{"compound": "BaCdTe2", "space_group": "P3m1, trigonal", "method": "r²SCAN+rVV10", "magnetic moment [μB/formula unit]": 0.00}
{"compound": "OTeZr", "space_group": "P4/nmm, tetragonal", "method": "r²SCAN", "magnetic moment [μB per formula unit]": 0.00}